Simulation summary

Formula & Symmetry & Method & Result \\
\hline
CsLiSe & P4/nmm & r2SCAN+rVV10 & m$_h$* (ab plane) 1.0 mₑ; hole eff. mass (c direction) 5.1 mₑ \\
GaHTe & Cm & r2SCAN+rVV10 & hole effective mass m$_h$* at 20° from the (001) normal 1.6 mₑ; hole effective mass along b 2.2 mₑ; m* of holes at 20° from the a-axis 2.3 mₑ \\
C$_3$H$_6$N$_8$ & P-1 & r2SCAN+rVV10 & effective hole mass 4° away from the [110] direction 1.4 mₑ; effective hole mass 22° away from the [10−1] direction 20 mₑ; effective hole mass 18° away from the [1−11] direction 38 mₑ \\
C$_6$H$_4$CaN$_2$O$_5$ & P2$_1$/c & r2SCAN+rVV10 & hole effective mass along b 4.0 mₑ; effective hole mass 8° away from the [101] direction 8.7 mₑ; effective hole mass 17° away from the [10−1] direction 17 mₑ \\
GdTbAg$_2$Se$_4$ & Cmm2 & DFT (r2SCAN) & hole eff. mass (c direction) 0.58 mₑ; hole effective mass along the a axis 0.62 mₑ; hole effective mass along b 0.64 mₑ \\
Ba3O2S & P-3m1 & DFT (r2SCAN) & m$_h$* (ab plane) 1.5 mₑ; hole eff. mass (c direction) 4.8 mₑ \\
Rb$_3$Sm$_2$YTe$_6$ & C2/m & r2SCAN+rVV10 & hole effective mass along the a axis 0.39 mₑ; hole effective mass along b 0.39 mₑ; hole effective mass perpendicular to the ab plane 2.4 mₑ \\
KInP & C2/m & r2SCAN+rVV10 & m* of holes at 15° from the a-axis 0.44 mₑ; hole effective mass along b 2.6 mₑ; hole effective mass m$_h$* at 15° from the (001) normal 2.6 mₑ \\
YOF & Pnma & DFT (r2SCAN) & hole effective mass along b 1.6 mₑ; hole eff. mass (c direction) 1.6 mₑ \\
C$_7$H$_{14}$ClN$_{10}$O$_6$Sm & P-1 & r2SCAN+rVV10 & [10−1] hole mass 10 mₑ \\
TlAg2NiF8 & P2/m & r2SCAN+U & hole effective mass along b 0.75 mₑ; [101] hole mass 1.5 mₑ \\
Cs$_3$AuF$_2$ & Pmc2$_1$ & r2SCAN+rVV10 & hole effective mass along the a axis 0.39 mₑ; hole eff. mass (c direction) 5.7 mₑ; hole effective mass along b 21 mₑ \\